Computed values

Compound & Space group & System & Method & Remark & Result \\
\hline
rhombohedral Ga$_{15}$PbSnSb$_{15}$ & R3m & - & HSE & - & calculated bandgap energy 0.57 eV \\
rhombohedral ordered In$_{0.5}$Ga$_{0.5}$I & R-3m & - & HSE & - & calculated smallest direct gap 1.63 eV; calculated band gap in the presence of spin-orbit coupling 1.51 eV; calculated lowest direct bandgap including spin-orbit interaction 1.57 eV \\
monoclinic AlNbO4 & C2/m & - & r²SCAN & - & rms displacement of O along the a axis at 298 K 0.076 angstrom; rms vibrational amplitude of O in the b direction at 298 K 0.079 angstrom; rms displacement of O along c at 298 K 0.072 angstrom \\
monoclinic KTbP$_4$O$_{12}$ & P2$_1$ & - & r²SCAN & - & largest component of the Pockels tensor 0.89 pm/V; largest product of the cubed refractive index and the Pockels coefficient 3.71 pm/V; largest n³r divided by the dielectric constant along the field 0.57 pm/V \\
orthorhombic AgFeF$_4$ & Cmcm & - & r2SCAN+U & - & principal component of the electric field gradient at the silver site 5.24 ×10²¹ V/m²; η of the EFG at Ag 0.01; principal component of the electric field gradient at the iron site -5.87 ×10²¹ V/m²; η of the EFG at Fe 0.15 \\
tetragonal Hf$_2$Ni$_2$Bi & P4/mbm & - & r²SCAN & - & calculated band gap in the presence of spin-orbit coupling 0.00 eV \\
monoclinic ZrO$_2$ & - & W$_{\mathrm{i}}$ & HSE & further charges may be stable & (+3/+2) charge transition level above the VBM 2.84 eV; (+3/+2) charge transition level below the CBM 2.41 eV; (+2/+1) charge transition level above the VBM 3.74 eV; (+2/+1) charge transition level below the CBM 1.51 eV; (+1/0) charge transition level above the VBM 4.23 eV; (+1/0) charge transition level below the CBM 1.02 eV \\
orthorhombic Rb$_2$Ni$_2$PtSe$_4$ & Fmmm & - & r2SCAN+rVV10 & - & principal component of the electric field gradient at the rubidium site 2.55 ×10²¹ V/m²; η of the EFG at Rb 0.71; modulus of the rubidium nuclear quadrupole coupling e²Qq/h 8.24 MHz; frequency of the uppermost Rb NQR line 4.45 MHz; principal component of the electric field gradient at the nickel site -13.0 ×10²¹ V/m²; η of the EFG at Ni 0.33 \\
CaZnF4 & I41/a & - & r²SCAN & - & specific heat capacity at constant volume c$_V$ (T = 298 K) 0.712 J/g·K \\
tetragonal LaBiOSe$_2$ & P4/nmm & - & r2SCAN+rVV10 & - & bismuth 6p occupation number per atom 2.1; occupied Bi 6p band centre relative to the VBM -3.16 eV; oxygen 2p occupation number per atom 4.7; occupied O 2p band centre relative to the VBM -2.37 eV; selenium 4p occupation number per atom 4.6; occupied Se 4p band centre relative to the VBM -1.79 eV \\
rhombohedral LiFe$_6$Ge$_4$ & R-3m & - & r²SCAN & - & elastic stiffness C11 250 GPa; elastic stiffness C12 80.6 GPa; elastic stiffness C13 52.0 GPa; elastic stiffness C33 259 GPa; elastic stiffness C44 44.4 GPa; elastic stiffness C14 -8.4 GPa \\
hexagonal PrErH$_2$Cl$_4$ & P-6m2 & - & r2SCAN+rVV10 with HSE06 band edges & - & depth of the n-type pinning level below E$_C$ 0.31 eV \\
triclinic Mg$_3$Ag$_6$Al$_2$ & P-1 & - & r²SCAN & - & average atomic basin volume of magnesium from Bader analysis 6.4 Å³; average atomic basin volume of silver from Bader analysis 23.9 Å³; average atomic basin volume of aluminum from Bader analysis 16.2 Å³ \\
orthorhombic TiOF & Pmmn & - & r2SCAN+U+rVV10 shifted to the HSE06 gap & - & calculated absorption onset relative to the band gap 0.82 eV; direct absorption coefficient at 589 nm 0.00 per μm; ideal PCE at 0.5 μm absorber thickness (direct transitions only) 5.4 % \\
amorphous AlN & - & Ti on Al's site, mean over sites & HSE & this method failed its lab check in oxides; a learned potential made the glass; only 2 of 6 sites gave a value & effective U for charge state 0 1.16 eV \\
skutterudite CoSb$_3$ & - & - & r2SCAN+SOC & - & SOC-induced valence-band spin splitting 0.00 meV; k-linear spin-splitting coefficient of the valence band 0.00 eV Å; conduction-electron spin splitting 0.00 meV; conduction-band spin-splitting coefficient α 0.00 eV Å \\
rhombohedral GeBiSe$_3$ & R-3 & cell parameters taken from SiBiSe$_3$ & rev-vdW-DF2 & doubtful: two programs disagree under rev-vdW-DF2 & calculated smallest direct gap 0.209 eV \\
Hf2Ru3Al & P4/mmm & - & r²SCAN & - & σ$_{abs}$/V for a small spherical nanoparticle in water at λ = 400–700 nm 9.3 μm²/μm³; σ$_{abs}$/V for a small spherical nanoparticle in water at λ = 700–1350 nm 6.8 μm²/μm³ \\
orthoferrosilite (FeSiO$_3$) & - & - & MS2 & - & calculated bandgap energy 1.40 eV \\
hexagonal MoTe$_2$ (0001) covered by monoclinic Nb$_2$O$_5$ (001) & - & - & r2SCAN+rVV10 & - & W$_{sep}$ 0.25 J/m^2; smallest cross-interface atomic separation 3.14 angstrom; interface dipole (ID) 0.19 eV \\
cubic LaAu$_3$Sc$_4$O$_{12}$ & Im-3 & - & r²SCAN & - & pressure coefficient of the band gap dE_g/dP 9.7 meV/GPa; calculated dE_g/d ln V -1.82 eV; calculated dE_g^dir/d ln V -1.97 eV; B 189 GPa \\
monoclinic ScV$_5$Ge$_5$ & C2/m & - & r²SCAN & - & formation energy from the elements -0.48 eV/atom \\
monoclinic NaGaAs & C2/m & biaxially strained by -3% in the (001) plane & WC & - & lowest ω$_{opt}$(Γ) (< 0 if imaginary) 71.06 1/cm \\
monoclinic PtSe$_2$Br$_2$ & C2/m & nanosheet, thickness 1 layer & r2SCAN+D3(BJ) & - & formation energy from the elements -0.42 eV/atom \\